Calculated properties

C21H21ClSn [R3] / r2SCAN+rVV10 / unit cell volume (hexagonal axes, Z = 3): 1389 Å³ / volume per atom: 10.52 Å³
Fe4SiP [P-6] / r²SCAN / unit cell volume: 202.5 Å³ / number of formula units Z: 3
LaSiBr [P-3m1] / optB86b-vdW / unit cell volume (6 atoms): 164.3 Å³ / volume per atom: 27.39 Å³
Ba2CePuO6 [Fm-3m] / CHGNet 0.3.0+D3(BJ) (machine-learned potential) / unit cell volume (Z = 4): 684.9 Å³
Hg5MgS4Te2 [P3m1] / MACE-MPA-0 (machine-learned potential) / unit cell volume (Z = 1): 354.1 Å³
Mg7(HPO4)4(PO4)2 [P-1] / r²SCAN / unit cell volume (Z = 1): 416.2 Å³
Ag3AuSe2 [R-3c] / MS-B86bl / unit cell volume (hexagonal axes, Z = 6): 786.5 Å³ / volume per atom: 21.85 Å³
lanthanum indium oxide [P3m1] / rSCAN / unit cell volume: 72.37 Å³ / number of formula units Z: 1 / volume per atom: 14.47 Å³
RbY2CuS4 [Cmcm] / r2SCAN+rVV10 / unit cell volume: 737.6 Å³ / number of atoms in the cell: 32
SiOF2 [Pnma] / r2SCAN+rVV10 / unit cell volume: 203.5 Å³ / number of formula units Z: 4
Cs2Na4CuAgO4 [Cmmm] / r²SCAN / unit cell volume (Z = 2): 440.3 Å³
Y3InN4 [I4/mmm] / PET-OMat-S (machine-learned potential) / unit cell volume: 230.7 Å³ / number of formula units Z: 2 / volume per atom: 14.42 Å³